Simulation summary

At the hybrid DFT (HSE06) level, P_i diffusion in magnesium monoxide (MgO) (rock-salt, charge state +3) (remark: this method missed its lab check) shows an energy barrier for migration in three dimensions of 1.85 eV.

According to hybrid DFT (HSE06), MnAgBr4 (C2/m) has a calculated band gap in one spin channel of 4.48 eV.

According to r2SCAN with spin–orbit coupling, holes in Al2SeO6 (Pnnm) has a thermopower at 600 K for a doping level of 1e+18 cm⁻³ of 677 μV/K, a thermopower at 600 K for a doping level of 1e+19 cm⁻³ of 479 μV/K, a thermopower at 600 K for a doping level of 1e+20 cm⁻³ of 284 μV/K and a thermopower at 600 K for a doping level of 1e+21 cm⁻³ of 114 μV/K.

According to DFT (r2SCAN), Cu4PtO5 (P2/m) has a root mean square displacement (RMSD) of Cu along the crystallographic a axis at 298 K of 0.083 Å, a r.m.s. amplitude of vibration of copper parallel to the b axis at 298 K of 0.068 Å, an rms vibrational amplitude of copper in the c direction at 298 K of 0.083 Å, a root mean square displacement (RMSD) of Pt along the crystallographic a axis at 298 K of 0.069 Å, a r.m.s. amplitude of vibration of platinum parallel to the b axis at 298 K of 0.062 Å and an rms vibrational amplitude of platinum in the c direction at 298 K of 0.070 Å.

At the DFT (r2SCAN) level, a dilute Re solute in V6Fe7 (R-3m) shows a solution energy of Re of -0.27 eV, an enthalpy of solution of Re at saturation of 0.80 eV and a Re solute misfit volume ΔV of 1.6 Å3.

According to DFT (r2SCAN), NbIr5Ga4 (P4/mmm) has a B0 of 256 GPa.

At the r2SCAN+U+rVV10 level, FeSCl7 (P2_1/c) shows an average QTAIM atomic volume of Fe of 11.2 Å3, an average QTAIM atomic volume of S of 13.8 Å3 and an average QTAIM atomic volume of Cl of 31.1 Å3.

According to DFT (r2SCAN), Bi2DyO4I (P4/mmm) has an average electron effective mass of 0.24 m_0.

According to r2SCAN+rVV10, an ε-Cu15Si4(110)/β-Li3Sb(110) stack (remark: this method failed a lab check: work of separation) has a W_sep of 1.88 J/m2.

According to r2SCAN with spin–orbit coupling, free holes in Bi2Mg2Yb (P-3m1) (remark: The undoped crystal's own electrons and holes change the coefficient by 10 μV/K or more up to 10²¹ per cm³ at 300 K, up to 10²¹ at 600 K and up to 10²¹ at 900 K, and the second set's often at heavier doping and lower temperature too. Those values, of which some even have their sign reversed, hang on the overlap, and on giving electrons and holes the same relaxation time. r2SCAN can close a real gap; The holes are so heavy that they may hop rather than move in bands, which the calculation assumes) has a thermopower at 900 K for a doping level of 1e+18 cm⁻³ of -93 μV/K, a thermopower at 900 K for a doping level of 1e+19 cm⁻³ of -93 μV/K, a thermopower at 900 K for a doping level of 1e+20 cm⁻³ of -94 μV/K and a thermopower at 900 K for a doping level of 1e+21 cm⁻³ of -106 μV/K.

At the r2SCAN+U level, WCo2Sr3O9 (C2/m) shows a number of electrons in occupied 3d states per Co atom of 6.8, a band center ε_3d − E_VBM of occupied Co states of -4.79 eV, a number of electrons in occupied 5d states per W atom of 3.0, a band center ε_5d − E_VBM of occupied W states of -4.97 eV, a number of electrons in occupied 2p states per O atom of 5.1 and a band center ε_2p − E_VBM of occupied O states of -2.72 eV.

According to DFT (r2SCAN), Pt2Ni9Sb (P4/mmm) has a formation energy of -0.07 eV atom⁻¹.

According to PET-MAD-S 1.6 (machine-learned potential), strontium hexafluoroplumbate(IV) (SrPbF6) (R-3) has a formation energy of -2.94 eV atom⁻¹.

At the DFT (r2SCAN) level, La4Zn (I4/mmm) shows an unscreened Drude plasma frequency ħω_p of 3.64 eV, a lowest principal unscreened plasma frequency of 2.35 eV, an energy of the lowest-lying plasmon of 9.49 eV, a localized surface plasmon resonance quality factor −ε1/ε2 at 633 nm of 0.29, a solar absorptance of an opaque sample of 36 % and a daylight transmission at 10 nm thickness of 20 %.

According to r2SCAN+rVV10, a GaS/SiH heterobilayer has a binding energy per unit area of 8.25 meV/Å^2, a vdW gap width of 2.75 Å and a dipole-induced potential step at the interface of -0.00504 eV.

At the r2SCAN+U level, CrSrF6 (R-3) shows an absolute difference between majority- and minority-spin VBM energies of 1.60 eV and an energy of the other spin channel's band edge above the conduction band minimum of 1.53 eV.